Formula & Symmetry & System & Functional & Remark & Result \\
\hline
RbKH2I4 & I4 & - & GGA-PBEsol & - & hole mass (harmonic mean over directions) 0.800 m_e; energy relative to the I422 order with 100% unlike pairs -1.434 meV/atom \\
Al$_{8}$Fe$_{9}$Y$_{2}$ & No. 166 & - & r²SCAN & - & plasma frequency 2.43 eV; rms Fermi velocity 3.05 ×10⁵ m/s; resistivity times mean free path 29.2 ×10⁻¹⁶ Ω m²; lowest plasma frequency 2.08 eV; highest plasma frequency 3.01 eV; resistivity times mean free path along best axis 22.2 ×10⁻¹⁶ Ω m² \\
AcNp2O8 & Cm & - & r2SCAN+U & - & energy above hull 89 meV/atom; density 7.81 g/cm³ \\
Hf5NbN6 & C2/m & - & r²SCAN & - & bulk modulus 284 GPa \\
P-4m2 CdZnTe$_{2}$(100) [zincblende (110)]/C2/m AlNbO$_{4}$(001) & - & - & r2SCAN+rVV10 & - & work of separation 0.23 J/m²; shortest distance across 2.37 Å; interface dipole 0.46 eV \\
Al$_{2}$Zn$_{2}$Sc$_{3}$ & No. 12 & - & r²SCAN & - & colour CIELAB (L*) 78; colour CIELAB (a*) 1; colour CIELAB (b*) -1; colour CIELAB (C*) 1 \\
ordered ZnTe$_{0.5}$S$_{0.5}$ & No. 8 & holes & r2SCAN with spin–orbit coupling & - & Seebeck coefficient at 300 K (doping 1e+18 per cm³) 470 μV/K; Seebeck coefficient at 300 K (doping 1e+19 per cm³) 281 μV/K; Seebeck coefficient at 300 K (doping 1e+20 per cm³) 135 μV/K; Seebeck coefficient at 300 K (doping 1e+21 per cm³) 24 μV/K \\
AlY$_{2}$La & No. 123 & - & r²SCAN & - & log moment slope with log volume 1.32; hydrostatic bulk modulus 42.3 GPa \\
Pm-3m Sr$_{3}$BiN(110)/P-4m2 InGaSb$_{2}$(100) [zincblende (110)] heterointerface & - & - & r2SCAN+rVV10 with HSE06 band edges & - & conduction offset (film less substrate) 0.475 eV \\
KCuPO4 & Pbca & - & r2SCAN+U & - & Neel temperature 17 K; mean field temperature 65 K; Curie Weiss temperature -66 K; magnon bandwidth 33 meV; fastest magnon speed 15 km/s \\
Ag6InSb & Pmm2 & - & r²SCAN & - & resistivity times mean free path along worst axis 17.0 ×10⁻¹⁶ Ω m² \\
IrZnGe2 & Cmcm & - & r²SCAN & - & wavelength (dip in reflectance) 460 nm; reflectance (dip in reflectance) 46 % \\
AuSi & No. 71 & at the lattice parameters of CuSi & HSE & without LO-TO splitting & highest zone-center phonon frequency 590 cm-1 \\
BaGe$_{2}$P$_{2}$ & No. 105 & - & HSE & - & theoretical band gap 1.25 eV \\
TlAlGeS3 & P21/m & Mn on Ge's site & r2SCAN with HSE06 band edges & further charges may be stable & transition level above valence band (0/-2) 0.76 eV; transition level below conduction band (0/-2) 0.35 eV \\
HfSnF6 & Fm-3m & - & r²SCAN & - & elastic constant (C11) 124 GPa; elastic constant (C12) 19.8 GPa; elastic constant (C44) 3.4 GPa \\
Ga$_{3}$Cu$_{2}$Hf$_{2}$ & No. 63 & - & r²SCAN & - & interband ε2 (0.5 eV) 45; interband ε2 (0.75 eV) 47; interband ε2 (1 eV) 44; interband ε2 (1.25 eV) 26; interband ε2 (1.5 eV) 22; interband ε2 (2 eV) 22 \\
Mn$_{2}$Na$_{3}$SbO$_{6}$ & No. 12 & - & r2SCAN+U & - & rms displacement at 298 K (Sb, a) 0.057 Å; rms displacement at 298 K (Sb, b) 0.057 Å; rms displacement at 298 K (Sb, c) 0.064 Å; rms displacement at 298 K (O, a) 0.077 Å; rms displacement at 298 K (O, b) 0.076 Å; rms displacement at 298 K (O, c) 0.080 Å \\
NiNaCs$_{2}$F$_{6}$ & No. 12 & - & HSE & - & theoretical least direct gap 2.86 eV \\
AgScSe2 & R3m & - & r2SCAN shifted to the HSE06 gap & - & theoretical onset above band gap 0.84 eV; onset of direct absorption at 10 per μm 2.76 eV; direct absorption at 589 nm 0.00 per μm; efficiency of an ideal solar cell 0.5 μm thick by direct absorption 7.1 % \\
P-3m1 Pr$_{2}$O$_{2}$S(0001)/P-3m1 Pr$_{2}$O$_{3}$(0001) & - & - & r2SCAN+rVV10 & - & work of separation 2.12 J/m²; shortest distance across 2.43 Å; interface dipole 0.0994 eV \\
Li2CdGeS4 & Pmn21 & (010) surface & r2SCAN+rVV10 & - & surface semilocal electron affinity 3.31 eV; surface semilocal ionisation energy 6.26 eV \\
Sn$_{7}$TiO$_{16}$ & No. 71 & Sb$_{Sn}$, 4j site at (0.5, 0, 0.38) & r2SCAN with HSE06 band edges & further charges may be stable & zero phonon line (hole capture at charge 0) 2.90 eV; relaxation energy (hole capture at charge 0) 0.69 eV; mean phonon energy (hole capture at charge 0) 78 meV; lower bound on the Huang Rhys factor (hole capture at charge 0) 8.9; classical barrier to nonradiative capture (hole capture at charge 0) 1.76 eV; emission peak if radiative (hole capture at charge 0) 2.21 eV \\
Mg$_{3}$Cd$_{3}$S$_{4}$Te$_{2}$ & No. 156 & - & PET-OMat-S (machine-learned potential) & - & bulk modulus 45 GPa \\
Ni3Fe & I4/mmm & - & r²SCAN & - & bulk modulus 209 GPa \\
Na3Sc3MoO8 & C2/m & - & r2SCAN+U & - & electron density of states mass 4.6 m_e; effective density of conduction states at 300 K 2.5e+20 per cm³; distance to the next conduction band of its spin 0.87 eV; hole mass 43 m_e; hole density of states mass 16 m_e; effective density of valence states at 300 K 1.6e+21 per cm³ \\
TiLiCl$_{4}$ & No. 10 & - & r2SCAN+U+rVV10 & - & largest spin moment within a sphere 0.81 μB \\
YSr$_{2}$TlCl$_{8}$ & No. 10 & - & HSE & - & theoretical band gap 5.10 eV \\
Pmc2$_{1}$ AlInN$_{2}$(100) [wurtzite (11-20)]/Fm-3m SrF$_{2}$(110) & - & - & r2SCAN+rVV10 & - & work of separation 1.06 J/m²; shortest distance across 1.78 Å; interface dipole 2.62 eV \\
InPd$_{6}$Sb$_{2}$ & No. 189 & - & r²SCAN & - & electrons per atom (filled shells, Pd 4d) 9.4; band centre from the Fermi level (filled shells, Pd 4d) -3.05 eV; electrons per atom (filled shells, In 5s) 1.2; band centre from the Fermi level (filled shells, In 5s) -6.22 eV; electrons per atom (filled shells, In 5p) 2.1; band centre from the Fermi level (filled shells, In 5p) -3.57 eV \\
TaLuLiN$_{3}$ & No. 5 & - & Meep, on r2SCAN with the gap of HSE06 & - & wire-grid extinction ratio at 193 nm 28.3 dB; wire-grid transmittance at 193 nm 30 % \\
SrTi2Ir2 & I4/mmm & - & r²SCAN & - & mean Bader basin volume (Sr) 17.8 Å³; mean Bader basin volume (Ti) 11.2 Å³; mean Bader basin volume (Ir) 30.4 Å³ \\